{"compound": "orthorhombic Cu₂GeSe₃", "space_group": "Imm2", "method": "r²SCAN", "net magnetic moment [μB per formula unit]": 0.00}
{"compound": "KCuZrTe₃", "space_group": "Cmcm", "method": "r²SCAN", "net magnetic moment [μB per formula unit]": 0.00}
{"compound": "MnFeGa₄O₈", "space_group": "F-43m", "method": "r²SCAN", "remark": "not the ground state", "net magnetic moment [μB per formula unit]": 9.06}
{"compound": "spinel MnFe₂O₄", "space_group": "Fd-3m", "method": "r2SCANh", "net magnetic moment [μB per formula unit]": 5.00}
{"compound": "MnRh₂Al₃", "space_group": "P4/mmm", "method": "revTPSS", "net magnetic moment [μB per formula unit]": 2.32}
{"compound": "δ-BiB₃O₆", "method": "r²SCAN", "net magnetic moment [μB per formula unit]": 0.00}
{"compound": "NpI₃Br", "space_group": "Cmcm", "method": "r2SCAN+rVV10", "net magnetic moment [μB per formula unit]": 0.00}
{"compound": "α-Sr₂VO₄", "method": "GGA-PBEsol", "remark": "other calculations of this phase find no net moment", "net magnetic moment [μB per formula unit]": 0.82}
{"compound": "MnSiO₃", "space_group": "Pmma", "method": "r²SCAN", "remark": "not the ground state", "net magnetic moment [μB per formula unit]": 5.0}
{"compound": "FeB₂", "space_group": "Pnma", "method": "r2SCAN+rVV10", "net magnetic moment [μB per formula unit]": 0.00}
{"compound": "Fe₃Ga₂", "space_group": "R-3m", "method": "OFR2", "net magnetic moment [μB per formula unit]": 6.42}
{"compound": "Li₇CuFe₂O₁₀", "space_group": "C2/m", "method": "r2SCAN+U", "remark": "the magnetic order is undecided", "net magnetic moment [μB per formula unit]": 2.0}
{"compound": "CuCrO4", "space_group": "Cmcm", "method": "r2SCAN+U", "net magnetic moment [μB per formula unit]": 0.00}
{"compound": "PbWO₄", "space_group": "I4₁/amd", "method": "r²SCAN", "net magnetic moment [μB per formula unit]": 0.00}
{"compound": "V7MnO12F4", "space_group": "Amm2", "method": "PBE+U", "remark": "another spin order may be lower", "net magnetic moment [μB per formula unit]": 13.99}
{"compound": "K₂Fe₄O₇", "space_group": "P-31m", "method": "r2SCAN+U+rVV10", "net magnetic moment [μB per formula unit]": 0.00}
{"compound": "NdTa3S6", "space_group": "P6322", "method": "GGA-PBE", "remark": "4f moments left out", "net magnetic moment [μB per formula unit]": 0.00}
{"compound": "CaCo₂Si₂", "space_group": "Pnma", "method": "r²SCAN", "net magnetic moment [μB per formula unit]": 0.00}
{"compound": "CrSeTe", "space_group": "P3m1", "method": "rVV10", "net magnetic moment [μB per formula unit]": 2.38}
{"compound": "Fe2Pd", "space_group": "Fd-3m", "method": "r²SCAN", "net magnetic moment [μB per formula unit]": 5.96}
{"compound": "tetragonal rutile VO₂", "method": "GGA-PBEsol", "net magnetic moment [μB per formula unit]": 0.99}
{"compound": "La4MgZnSi4", "space_group": "P4/m", "method": "r2SCAN+rVV10", "net magnetic moment [μB per formula unit]": 0.00}
{"compound": "Sc₆RhSn₂", "space_group": "P-62m", "method": "r²SCAN", "net magnetic moment [μB per formula unit]": 3.01}
{"compound": "CaScHf₄Pt₄Cu₂Sn₅Sb", "space_group": "P3m1", "method": "r²SCAN", "net magnetic moment [μB per formula unit]": 0.00}
{"compound": "TlWO₃", "space_group": "I4₁/a", "method": "r2SCAN+U", "net magnetic moment [μB per formula unit]": 0.87}
{"compound": "Zn₁₆AsO₁₅", "space_group": "Cm", "method": "B3LYP", "net magnetic moment [μB per formula unit]": 0.00}
{"compound": "LaAl₂Ge₂", "space_group": "P-3m1", "method": "r2SCAN+rVV10", "net magnetic moment [μB per formula unit]": 0.00}
{"compound": "Ag₂HgAl₂", "space_group": "I4/mmm", "method": "r2SCAN+rVV10", "net magnetic moment [μB per formula unit]": 0.00}
{"compound": "TiTaMg₂", "space_group": "P4/mmm", "method": "PBEsol+SOC", "remark": "another spin order may be lower", "net magnetic moment [μB per formula unit]": 0.93}
{"compound": "MgPd₁₄Pt", "space_group": "P4/mmm", "method": "r²SCAN", "net magnetic moment [μB per formula unit]": 4.77}
{"compound": "Zr₃Co₆Ga₂", "space_group": "Im-3m", "method": "GGA-PBE", "net magnetic moment [μB per formula unit]": 0.00}
{"compound": "Co2Ru2Ni3", "space_group": "R3m", "method": "r²SCAN", "remark": "another spin order may be lower", "net magnetic moment [μB per formula unit]": 5.78}